When monoclinic LaCe₂O₄Br (P2/m) is calculated with r2SCAN+U, the net moment is 2.0 μB/formula unit.

We ran r2SCAN+rVV10 on monoclinic Cu₂Te (P2₁/c) and found that its total magnetic moment is 0.00 μB per formula unit.